Calculated properties

r2SCAN+U run on Cu2TaNb3O11 in C2/c finished: rigidity modulus = 56.9 GPa, E = 154 GPa
PET-OMAD-S+D3(BJ) (machine-learned potential) run on AgIn3Sb2Te2 in P-4m2, +3% biaxial strain in the (001) plane, other dimensions held finished: minimum optical phonon frequency ω_min at the Γ point (imaginary modes negative) = 35.91 cm^-1
r2SCAN+rVV10 run on two-layer HfZrSe4 (remark: this method failed a lab check: work of separation) finished: work of separation = 0.287 J m-2
r2SCAN+rVV10 run on (NH4)2C6O8N6 in #12 finished: electron effective mass = 1.80 m_e
DFT-r2SCAN run on WNi4Rh in C2/m finished: W-site Vzz = 3.83 ×10²¹ V/m², EFG asymmetry (W) = 0.48, Rh-site Vzz = 4.74 ×10²¹ V/m², EFG asymmetry (Rh) = 0.19
DFT-PBEsol run on ordered Si0.5Sn0.5 in #24 finished: isotropic shear modulus μ (Hill approximation) = 36.92 GPa, polycrystalline Young's modulus (Hill) = 92.43 GPa, Poisson's ratio (Voigt–Reuss–Hill average) = 0.252, Vickers hardness predicted by an empirical model = 5.576 GPa, polycrystalline longitudinal sound velocity = 4.927 km/s
DFT-HSE06 run on Ag3SbSe4 in #31 finished: calculated direct band gap = 0.88 eV, calculated Eg^SOC = 0.84 eV, calculated spin-orbit-corrected direct band-gap energy = 0.84 eV
DFT-PBEsol run on Cu2ZnI4 in I-42m finished: minimum optical phonon frequency ω_min at the Γ point (imaginary modes negative) = 51.13 cm^-1, average electronic part of the relative permittivity = 5.828, directionally averaged long-wavelength refractive index = 2.414
DFT-r2SCAN run on Mg2Sc3Ag3 intermetallic in #2 finished: mean density of states in a window of roughly ±0.4 eV centred on EF = 0.758 states/eV per atom
DFT-r2SCAN run on Sr2Cu3O5 in Immm finished: T_ord (mean field) = 381 K, Weiss constant θ = -227 K, magnon bandwidth W = 428 meV, maximum magnon velocity = 160 km/s
DFT-r2SCAN run on Sr2CaPd2Pt7 intermetallic in #166 finished: Sr-site Vzz = 0.15 ×10²¹ V/m², EFG asymmetry (Sr) = 0.00, Sr quadrupolar coupling magnitude = 1.13 MHz, highest NQR transition frequency for Sr = 0.188 MHz, Ca-site Vzz = 2.68 ×10²¹ V/m², EFG asymmetry (Ca) = 0.00
DFT-r2SCAN run on praseodymium manganese silicide PrMnSi2 in #63 finished: rigidity modulus = 66.9 GPa, E = 158 GPa, transverse contraction ratio = 0.18, mass density = 5.54 g/cm³, bulk modulus B = 82.8 GPa, universal anisotropy index A^U = 0.21
r2SCAN+rVV10 with HSE06 band edges run on InAs(100) with a Mo2N(001) overlayer (remark: this method failed a lab check: a barrier's change between two metals on one substrate) finished: ΦBn = -0.14 eV, ΦBp = 0.43 eV
DFT-r2SCAN run on Hf2Mn7 intermetallic in #5 finished: average volume per atom = 15.6 Å^3/atom
SCAN+rVV10 run on Ru5Co2Ni intermetallic in #166 finished: calculated VBM–CBM gap = 0.00 eV
DFT-r2SCAN run on ScNbNi4Al2 intermetallic in #123 finished: stiffness matrix element C11 = 278 GPa, stiffness matrix element C12 = 86.6 GPa, stiffness matrix element C13 = 128 GPa, stiffness matrix element C33 = 227 GPa, stiffness matrix element C44 = 68.7 GPa, stiffness matrix element C66 = 41.9 GPa
DFT-r2SCAN run on RbAl3P6O20 in C2221 finished: Rb-site Vzz = -3.93 ×10²¹ V/m², EFG asymmetry (Rb) = 0.44, Rb quadrupolar coupling magnitude = 12.7 MHz, highest NQR transition frequency for Rb = 6.54 MHz
r2SCAN+rVV10 run on C26H18F8N4O8 in #2 finished: number of electrons in occupied 2p states per N atom = 3.2, normalized first moment of the occupied N 2p projected density of states about the VBM = -5.85 eV, number of electrons in occupied 2p states per F atom = 5.2, normalized first moment of the occupied F 2p projected density of states about the VBM = -5.91 eV
DFT-r2SCAN run on Mg6B14O26(SO4) in #146 finished: net magnetic moment μ = 0.00 μ_B/atom
DFT-r2SCAN run on MnAl3 intermetallic in #139, (001) facet, top layer 2 Al, then MnAl finished: E_vac − EF = 4.48 eV
HSE12 run on molybdenum gallium oxide MoGaO4 in #109 finished: calculated VBM–CBM gap = 2.51 eV
r2SCANh run on calcium titanium oxide CaTi2O5 in #55 finished: static relative permittivity = 27.1
DFT-r2SCAN run on Ca2Pd6As in R-3m finished: number of electrons in occupied 4d states per Pd atom = 9.4, occupied Pd 4d band center relative to the Fermi level = -2.93 eV, number of electrons in occupied 4s states per As atom = 1.6, occupied As 4s band center relative to the Fermi level = -12.44 eV, number of electrons in occupied 4p states per As atom = 3.7, occupied As 4p band center relative to the Fermi level = -4.69 eV
DFT-HSE06 run on C7H8BNO2 in P212121, (011) surface, ending in H (out of CH2) over 2 H (out of CH3O), CH, CH, CHO (out of CH3O), 2 H, HO, C, C, CH (out of CH2) and CHB, from the bulk band edges finished: surface ionization energy = 6.55 eV